formula  symmetry  functional  result
ScAlSi  I4/mmm  r²SCAN  magnetic moment 0.00 μB per formula unit
NaSbTe2  R-3m  r²SCAN+rVV10  total magnetic moment 0.00 μB/formula unit